We ran r2SCAN on YbIn2P2 (R-3m) and found that its resistivity × MFP, worst axis is 365 ×10⁻¹⁶ Ω m². When VAu5 (Cmmm) is calculated with r2SCAN, the electronic density of states N(EF) with SO coupling is 0.38 per eV per atom. When FeCo4Ni8 (C2/m) is calculated with r2SCAN, the elastic constant C46 is 5.0 GPa. We ran r2SCAN+rVV10 shifted to the HSE06 gap on NaMnBi (P4/nmm) and found that its n∞ is 3.34, its electronic dielectric constant is 11.2, its real part of the complex refractive index at 589 nm is 4.11, its Δn(λ → ∞) is 0.204, its 589 nm birefringence is 0.295 and its energy at which direct absorption first reaches 1 per micrometre is 1.16 eV. We ran r2SCAN on Cr2Pt3 (I4/mmm) (remark: doubtful: it relaxed to a cell whose proportions differ from the given one's by over 8%) and found that its lowest optical-branch frequency at the BZ center (negative for an imaginary mode) is 68.31 1/cm. We ran r2SCAN on Mg3ScS4 (Cmmm) and found that its cell length a is 7.435 Å, its length of lattice vector b is 10.46 Å, its unit-cell parameter c is 3.645 Å, its ρ is 2.883 g/cc and its average nearest-neighbor distance is 2.596 Å. We ran r2SCAN + SOC on Pt4SeS3 (P-4m2) (remark: The undoped crystal's own electrons and holes change the coefficient by 10 μV/K or more up to 10¹⁸ per cm³ at 600 K and up to 10¹⁹ at 900 K, and the second set's often at heavier doping and lower temperature too. Those values hang on the gap, and on giving electrons and holes the same relaxation time. r2SCAN usually makes a gap too narrow. HSE06 gives these bands a gap of 1.44 eV) and found that its electrical conductivity per relaxation time σ/τ of the undoped material at 300 K is 6.4e-05 ×10¹⁸ per Ω m s, its electrical conductivity per relaxation time σ/τ of the undoped material at 600 K is 0.033 ×10¹⁸ per Ω m s and its electrical conductivity per relaxation time σ/τ of the undoped material at 900 K is 0.39 ×10¹⁸ per Ω m s. When Sr2AuGa (Amm2) is calculated with r2SCAN+SOC, the V/N is 30.4 Å³ per atom. When Y2PdCu3Al4 (P-4m2) is calculated with r2SCAN, the ωp is 5.52 eV, the root mean square (RMS) electron velocity on the Fermi surface is 6.52 ×10⁵ m/s, the interconnect figure of merit ρλ is 10.9 ×10⁻¹⁶ Ω m², the minimum unscreened plasma frequency is 4.57 eV, the largest principal plasma frequency is 5.94 eV and the ρλ product along the best axis is 9.29 ×10⁻¹⁶ Ω m². We ran r2SCAN on Ti5Si3B (P6_3/mcm) and found that its modulus of rigidity is 121 GPa and its Young's modulus is 291 GPa. When Y2ZnSe4 (Fd-3m) is calculated with r2SCAN+rVV10, the ΔHf is -1.75 eV atom⁻¹. We ran vdW-DF3-opt2 on Au2HgGeTe2S2 (C2) (remark: doubtful: it includes the strain energy of another functional's geometry) and found that its ΔHf is -0.07 eV atom⁻¹. We ran PBEsol on TaNbWMo (F-43m) and found that its V/N is 16.4 Å³ per atom. When SrPdTe (P6_3/mmc) is calculated with r2SCAN+rVV10, the modulus of rigidity is 28.8 GPa, the Young's modulus is 74.7 GPa, the Poisson coefficient is 0.30, the ρ is 6.82 g/cc, the modulus of hydrostatic compression is 57.1 GPa and the A^U is 0.40. We ran r2SCAN on the Ga2AlP3 (001) surface (I-4m2) and found that its γ_surf is 1.23 J/m². We ran r2SCAN+rVV10 on CuInGa4Se8 (P-42m) and found that its electron DOS effective mass is 0.14 m_e, its conduction band effective density of states Nc at 300 K is 1.3e+18 cm⁻³, its energy offset of the second conduction band from the first is 0.73 eV, its mh* is 1.3 m_e, its mdh* is 4.8 m_e and its effective density of states for holes at T = 300 K is 2.6e+20 cm⁻³. We ran r2SCAN on AgCu2PS4 (Pmn2_1) (at T = 300 K) and found that its frequency at 50% cumulative lattice thermal conductivity is 30 1/cm and its frequency at 90% cumulative lattice thermal conductivity is 74 1/cm. We ran r2SCAN on YScMgZn (P4mm) and found that its closest Sc–Zn contact distance is 2.87 Å, its closest Y–Zn contact distance is 3.11 Å and its closest Sc–Mg contact distance is 3.14 Å. When the orthorhombic BaB2Se6 (001)/cubic MgAl2O4 (110) interface is calculated with r2SCAN+rVV10, the ideal work of separation (W_sep) is 0.67 J/m², the shortest film–substrate distance is 2.57 Å and the interface dipole potential step ΔV is 0.17 eV. When Mg4Rh2SnSi (P-6m2) is calculated with r2SCAN, the modulus of rigidity is 50.2 GPa, the Young's modulus is 128 GPa, the Poisson coefficient is 0.28, the ρ is 5.18 g/cc, the modulus of hydrostatic compression is 89.1 GPa and the A^U is 0.33. We ran r2SCAN on Y2RuAuC (P4/mmm) and found that its ωp is 4.93 eV, its root mean square (RMS) electron velocity on the Fermi surface is 6.40 ×10⁵ m/s, its interconnect figure of merit ρλ is 13.5 ×10⁻¹⁶ Ω m², its minimum unscreened plasma frequency is 4.09 eV, its largest principal plasma frequency is 6.29 eV and its ρλ product along the best axis is 8.57 ×10⁻¹⁶ Ω m². When the (105) surface of Cu2MgSiSe4 (I-42m) (ending in Cu over Se and Mg, from the bulk band edges) is calculated with HSE06, the surface EA is 3.65 eV. We ran r2SCAN on NbNi2Ir (Cmcm) and found that its electric field gradient (EFG) Vzz at niobium nuclei is -2.84 ×10²¹ V/m², its η of the EFG at Nb is 0.06, its Nb quadrupolar coupling constant CQ (absolute value) is 22.0 MHz, its frequency of the uppermost Nb NQR line is 3.66 MHz, its electric field gradient (EFG) Vzz at nickel nuclei is -1.34 ×10²¹ V/m² and its η of the EFG at Ni is 0.98. We ran r2SCAN+rVV10 on K2AuTaSe4 (Fddd) and found that its E_above_hull is 2 meV/atom, its cohesive energy (E_coh) is 4.11 eV atom⁻¹, its ρ is 5.46 g/cc and its formation energy E_f calculated with spin–orbit coupling (SOC) is -1.005 eV atom⁻¹.